- Rb2InTiI6 (space group P-1): r²SCAN+U+rVV10 electron effective mass m* 3.00 m_0
- rhombohedral K$_4$La$_3$CeS$_8$ (space group R$\bar{3}$m, rhombohedral): r²SCAN+rVV10 electron effective mass m* 1.70 m_0